crystal  space group  case  method  median free path of the heat carriers [nm]  median group speed of heat-conducting phonon modes [km s⁻¹]  median lifetime of heat-carrying phonons [ps]
chalcopyrite MgSiAs2  I-42d  at 300 K  r2SCAN meta-GGA  240  2.8  71
Sn3O4  P42/mbc, tetragonal  T = 600 K  r2SCAN meta-GGA  40  2.2  15
Li2ZnGeO4  Pmn21, orthorhombic  T = 300 K  r2SCAN meta-GGA  84  3.0  25
In2TeSe  P-6m2  at 300 K  r2SCAN+rVV10  64  1.5  38
Ca2NiN2  I4/mmm, tetragonal  T = 600 K  r2SCAN meta-GGA  15  3.3  4.2
NiMnTeS  R3m, rhombohedral  T = 300 K  r2SCAN+rVV10  34  1.9  18
BiCuP2Se6  R-3, rhombohedral  T = 300 K  r2SCAN+rVV10  32  1.6  15
SnSe2  Fd-3m, cubic  T = 600 K  r2SCAN+rVV10  30  1.8  16
CrSBr  Pmmn, orthorhombic  T = 300 K  r2SCAN+rVV10  32  2.6  12
MnGeO3  C2/c  at 600 K  r2SCAN+U  15  3.0  4.4
HfSnS4  P2/m, monoclinic  T = 300 K  r2SCAN+rVV10  51  2.7  22
Hf2N2Se  P63/mmc, hexagonal  T = 300 K  r2SCAN meta-GGA  38  2.4  18